Computed values

r²SCAN gives YNiGa2 (space group Cmcm) a V$_{zz}$ at the Y nucleus of -5.20 ×10²¹ V/m², an Y quadrupolar asymmetry parameter η$_{Q}$ of 0.92, a V$_{zz}$ at the Ni nucleus of 3.26 ×10²¹ V/m², a Ni quadrupolar asymmetry parameter η$_{Q}$ of 0.67, an unsigned quadrupole coupling constant (QCC) of Ni of 12.8 MHz and a max. NQR freq. (Ni) of 6.85 MHz.
HSE06 gives U$_{2}$O$_{2}$Cl$_{4}$F (space group Cmmm, #65) a highest U on-site moment magnitude within atom-centered spheres of 1.58 μ_B.
r²SCAN gives Hf4InAlC2 (space group P-3m1) an ε$_{2}$^inter(3 eV) of 14 and an ε$_{2}$^inter(5 eV) of 9.1.
r²SCAN+rVV10 gives In$_{4}$SnTe$_{7}$ (space group Pmn2$_{1}$, #31) a distance to the convex hull of 37 meV atom⁻¹, a cohesive energy (E$_{coh}$) of 2.99 eV per atom, a crystal density of 5.40 g/cc and a formation enthalpy with spin-orbit coupling of -0.355 eV per atom.
r²SCAN gives Nb$_{6}$Mo$_{5}$Al (space group Immm, #71) an ε$_{2}$^inter(3 eV) of 22 and an ε$_{2}$^inter(5 eV) of 16.
r²SCAN gives YMg2Zn4 (space group Immm) a V$_{zz}$ at the Y nucleus of -4.66 ×10²¹ V/m², an Y quadrupolar asymmetry parameter η$_{Q}$ of 0.60, a V$_{zz}$ at the Mg nucleus of -0.79 ×10²¹ V/m², a Mg quadrupolar asymmetry parameter η$_{Q}$ of 0.11, an unsigned quadrupole coupling constant (QCC) of Mg of 3.78 MHz and a max. NQR freq. (Mg) of 1.13 MHz.
r²SCAN+rVV10 and r²SCAN predicts that MgMoO$_{4}$ (space group C2/c, #15) has a dimensionless Fröhlich coupling strength for electrons of 3.70, a polaron binding energy E$_{pol}$ (electron) of 280 meV, an electron-polaron mass m$_{pol}$ of 6.3 m_0 and an average ħω_LO of 72 meV.
r²SCAN+rVV10 gives Ag2HgPdCl6 (space group P-1) a 4d orbital population per Ag atom (occupied states) of 9.9, a centroid of the occupied Ag 4d PDOS (E$_{VBM}$ = 0) of -2.12 eV, a 5d orbital population per Hg atom (occupied states) of 9.9, a centroid of the occupied Hg 5d PDOS (E$_{VBM}$ = 0) of -6.19 eV, a 4d orbital population per Pd atom (occupied states) of 8.8 and a centroid of the occupied Pd 4d PDOS (E$_{VBM}$ = 0) of -1.94 eV.
r²SCAN+U predicts that zircon-type YCrO$_{4}$ has a Cr spin magnetic moment m$_{s}$ of 0.80 μ_B.
r²SCAN+rVV10 predicts that Zr2TaC2 (space group C2/c) has a work of adhesion to the MgO(001) surface from r2SCAN with the rVV10 van der Waals correction of 0.74 J m-2, an interface energy γ$_{int}$ on MgO(001) from r²SCAN+rVV10 of 2.77 J m-2 and a W$_{ad}$/W$_{coh}$ with MgO(001) (r²SCAN+rVV10) of 0.16.
r²SCAN+rVV10 predicts that a neutral vacant Te site in Ge$_{4}$TeSe$_{3}$ (space group R3m, #160) (Te-rich chemical potentials) has a defect formation energy of 1.6 eV.
r²SCAN predicts that Zr$_{6}$Fe$_{7}$Al$_{16}$ (space group Fm$\bar{3}$m, #225) has a shear modulus μ of 81.5 GPa, a Young's modulus of 200 GPa, a Poisson ratio (ν) of 0.23, a crystal density of 5.07 g/cc, a bulk modulus of 122 GPa and a universal anisotropy index A^U of 0.64.
r²SCAN predicts that orthorhombic ScNbIr₂Bi₂ (space group Pmn2₁) has a shear modulus μ of 58.5 GPa, a Young's modulus of 154 GPa, a Poisson ratio (ν) of 0.32, a crystal density of 12.1 g/cc, a bulk modulus of 141 GPa and a universal anisotropy index A^U of 0.00.
r²SCAN gives Pt$_{5}$Sn$_{2}$ (space group P4/mmm, #123) a mean Bader atomic volume of platinum of 18.8 Å³ and a mean Bader atomic volume of tin of 14.4 Å³.
r²SCAN+U gives KCeCu2Cl8 (space group P-1) a NN Cu–Cl separation of 2.23 angstrom, a NN Ce–Cl separation of 2.57 angstrom and a NN K–Cl separation of 3.13 angstrom.
PBEsol gives NaAgF$_{2}$ (space group P2$_{1}$/m, #11) (uniaxially strained by -1% along [100]) a lowest ω$_{opt}$(Γ) (< 0 if imaginary) of 54.55 cm-1.